When rhombohedral In₇Au₂Sr₃ [No. 166] is calculated with r2SCAN meta-GGA, the volume is 26.7 Å³ per atom.

We ran revTPSS on TiRe4N3 [P-6m2] and found that its volume is 10.9 Å³ per atom.

We ran r2SCAN meta-GGA on orthorhombic Ni₂MgLa [No. 62] and found that its volume is 19.5 Å³ per atom.

We ran r2SCAN meta-GGA on trigonal W₂TlRbO₈ [No. 164] and found that its volume is 19.6 Å³ per atom.